Within r2SCAN meta-GGA, SrNi2Zn2 (Fddd) is found to have an ω_p of 2.90 eV, a v_F,rms of 3.53 ×10⁵ m/s, a bulk resistivity × electron mean free path of 23.8 ×10⁻¹⁶ Ω m², an ω_p,min of 2.77 eV, a Drude plasma energy (maximum over directions) of 3.09 eV and a resistivity–mean free path product along the best axis of 21.5 ×10⁻¹⁶ Ω m².
Within r²SCAN+rVV10, Al3Sc(111) on a rutile-structured RuO2(110) substrate is found to have an interface distance d_int of 0.69 Å.